Crystal	Theory	Result
hexagonal Ti2AlN(0001)/monoclinic B4C(010) interface	r2SCAN+rVV10	shortest distance across 1.98 Å
orthorhombic FeB(110)/tetragonal InGaAs2(100) [zincblende (110)] interface	r2SCAN+rVV10	shortest distance across 2.06 Å
Fm-3m Pt(110) on Cmcm Sr2Ta2O7(010)	r2SCAN+rVV10	shortest distance across 2.22 Å; interface dipole 1.70 eV
Fm-3m Au(111) on I-42d ZnSnSb2(110)	r2SCAN+rVV10	shortest distance across 2.59 Å; interface dipole 0.709 eV
orthorhombic PtGe2(101)/cubic InAs(110) interface	r2SCAN+rVV10	shortest distance across 2.47 Å
cubic Pd(100)/orthorhombic Bi2SiO5(110) interface	r2SCAN+rVV10	shortest distance across 2.16 Å; interface dipole 1.10 eV
Fm-3m Au(111) on P213 FeSi(110), fit 4	r2SCAN+rVV10	shortest distance across 2.34 Å; interface dipole -0.0567 eV
trigonal PtSe2(0001)/tetragonal HfO2(101) interface	r2SCAN+rVV10	shortest distance across 2.99 Å; interface dipole -0.44 eV
monoclinic MoO2(10-1)/tetragonal AlGaAs2(100) [zincblende (110)] interface	r2SCAN+rVV10	shortest distance across 1.76 Å; interface dipole -0.188 eV
cubic Cu(110)/orthorhombic Sr2SnS4(010) interface	r2SCAN+rVV10	shortest distance across 2.25 Å; interface dipole 1.77 eV
I-42d CuGaTe2(103) on Fd-3m Si(100)	r2SCAN+rVV10	shortest distance across 2.32 Å; interface dipole 0.454 eV
tetragonal NbP(101)/hexagonal MoTe2(0001) interface	r2SCAN+rVV10	shortest distance across 2.97 Å; interface dipole 0.28 eV